Calculations on TaBiO4 [I4_1/amd] with r2SCAN+rVV10 yield a maximum acousto-optical figure of merit n⁶p²/(ρv³) for longitudinal sound waves of 1.95 10⁻¹⁵ s³/kg, a maximum n⁷p²/(ρv) for Brillouin scattering of 79.0 10⁻⁹ m² s/kg, a pressure derivative of the average refractive index (dn/dP) of 1.47 10⁻³ per GPa and a max. stress optical coefficient (SOC) of 27.89 per TPa. With r2SCAN+rVV10, we obtain for In2TeS4 [I4/m] a maximum acousto-optical figure of merit n⁶p²/(ρv³) for longitudinal sound waves of 191.00 10⁻¹⁵ s³/kg, a maximum n⁷p²/(ρv) for Brillouin scattering of 4685.6 10⁻⁹ m² s/kg, a pressure derivative of the average refractive index (dn/dP) of 58.32 10⁻³ per GPa and a max. stress optical coefficient (SOC) of 51.49 per TPa.